## orthorhombic Al₅Ag in Pmmm, no. 47
EAM (force field) results
volume of the conventional unit cell (6 atoms): 99.96 Å³
volume per atom: 16.66 Å³

## cubic Al₄Be₁₇Co₃ in P4̄3m, no. 215
DFT (r2SCAN) results
volume of the unit cell: 213.6 Å³
number of formula units Z: 1

## cubic ReK₃H₆ in Fm3̄m, no. 225
MACE-MPA-0 (machine-learned potential) results
cell volume V: 611.2 Å³
number of atoms in the cell: 40
volume per atom: 15.28 Å³

## tetragonal Cu₄Ag in I4/mmm, no. 139
EAM (force field) results
unit cell volume (10 atoms): 129.5 Å³
volume per atom: 12.95 Å³

## InAl3N2As2 in Cm
DFT (r2SCAN) results
unit cell volume (16 atoms): 277.0 Å³

## monoclinic ZrBa₂Li₂Se₅ in C2/m, no. 12
PET-OMat-S (machine-learned potential) results
unit-cell volume (20 atoms): 540.8 Å³

## monoclinic NbLi₂NaSe₄ in C2, no. 5
r2SCAN+rVV10 results
unit cell volume: 693.4 Å³
number of atoms in the cell: 32

## tetragonal CdPb₄Se₅ in I4/m, no. 87
GFN1-xTB (tight binding) results
conventional cell volume (Z = 2): 515.5 Å³
volume per atom: 25.77 Å³

## tetragonal Th₂LaSi₆ in I4₁/amd, no. 141
DFT (r2SCAN) results
unit-cell volume: 752.0 Å³
number of atoms in the cell: 36

## Nb5CoGa2 in I4/mcm
DFT (r2SCAN) results
volume of the unit cell (32 atoms): 523.5 Å³

## NaScO2 in I41/amd
SevenNet-l3i5 (machine-learned potential) results
unit cell volume (16 atoms): 186.8 Å³

## Li2FeF4 in P21/c
r2SCAN+U results
unit-cell volume (14 atoms): 147.3 Å³

## Mn4Co3Ni2Al6 in I4/mmm
DFT (r2SCAN) results
cell volume (30 atoms): 369.3 Å³

## rock-salt PbTe in Fm-3m
DFT (PBE) results
unit-cell volume: 283.4 Å³
number of atoms in the cell: 8

## Sc2Sn2O7 in Fd-3m
DFT (PBEsol) results
conventional cell volume: 1032 Å³
number of atoms in the cell: 88
volume per atom: 11.73 Å³

## rhombohedral Ta₂LiKS₆ in R3, no. 146
MACE-MPA-0 (machine-learned potential) results
cell volume (hexagonal axes, 30 atoms): 659.3 Å³

## cubic InAgPtSc in F4̄3m, no. 216
optB88-vdW results
cell volume V (16 atoms): 299.7 Å³

## Suzuki phase CdNa₆Cl₈
r2SCAN+D3(BJ) results
volume of the conventional unit cell: 1367 Å³
number of formula units Z: 4

## tetragonal Al₃NiFe₂ in P4/mmm, no. 123
DFT (r2SCAN) results
volume of the unit cell: 69.36 Å³
number of formula units Z: 1

## HfSCl in Pmmn
DFT (r2SCAN) results
cell volume (6 atoms): 135.9 Å³

## triclinic Cr₃VSeS₅ in P1, no. 1
DFT (PBEsol) results
remark: not the ground state
unit cell volume: 166.0 Å³
number of formula units Z: 1

## tetragonal MnCaSe₂ in I4₁/amd, no. 141
SevenNet-0 (machine-learned potential) results
unit-cell volume: 742.9 Å³
number of formula units Z: 8

## triclinic Mo₇AgBa₂₄O₄₈ in P1̄, no. 2
DFT (r2SCAN) results
cell volume V: 1296 Å³
number of atoms in the cell: 80

## monoclinic Zr₄S₅Se₃ in Cm, no. 8
DFT (PBEsol) results
cell volume V: 565.9 Å³
number of formula units Z: 2